Calculated properties

## CaZrO3/SrTiO3 on CaZrO3(001)
a dielectric-dependent hybrid + SOC results
hole barrier from the first layer into the second: -0.793 eV
theoretical first layer's gap: 6.155 eV
theoretical second layer's gap: 3.340 eV

## β-AlGaO3/β-Al0.5Ga1.5O3 on β-AlGaO3(010)
a dielectric-dependent hybrid + SOC results
remark: this method failed a lab check: barrier for holes
hole barrier from the first layer into the second: -0.0874 eV